Calculated properties

| Formula | Symmetry | Method | Remark | Volume per atom [Å³/atom] |
|---|---|---|---|---|
| FHO | P212121 | rVV10 | doubtful: two programs disagree under rVV10 | 9.3 |
| Si3TeZr2 | Cmcm | r2SCAN+rVV10 | - | 19.6 |